amorphous (SiO<sub>2</sub>)<sub>0.63</sub>(MgO)<sub>0.37</sub>
functional: r2SCAN+rVV10
remark: a learned potential made the glass
ion-clamped dielectric constant: 2.43
static dielectric constant: 5.81